Calculated properties

At the PBEsol+DMFT level, FeP (C2/m) shows an electronic heat capacity coefficient γ of 3.718 mJ/(mol K²).